{"compound": "LiRh2Bi", "space_group": "Fm-3m", "method": "r2SCAN+rVV10", "density [g/cc]": 11.39, "energy relative to competing phases [meV per atom]": 9, "crystal binding energy relative to isolated atoms [eV per atom]": 4.24, "electronic DOS g(EF) [per eV per atom]": 0.50}
{"compound": "TiAg2Al", "space_group": "Fm-3m", "method": "GGA-PBEsol", "density [g/cc]": 7.485, "⟨dNN⟩ [angstrom]": 2.756, "length of lattice vector a [angstrom]": 6.365, "mean bond length between the Ag site and its 8 nearest neighbours [angstrom]": 2.756}
{"compound": "Cd2Ta2O7", "space_group": "Fd-3m", "method": "r²SCAN", "density [g/cc]": 8.27, "energy relative to competing phases [meV per atom]": -24, "crystal binding energy relative to isolated atoms [eV per atom]": 5.95}
{"compound": "Pb2Sb2STe4", "space_group": "R3m", "method": "r2SCAN+rVV10", "density [g/cc]": 6.843, "⟨dNN⟩ [angstrom]": 2.972, "length of lattice vector a [angstrom]": 4.300, "length of lattice vector c [angstrom]": 54.57, "mean bond length between the Sb site and its 6 nearest neighbours [angstrom]": 3.091}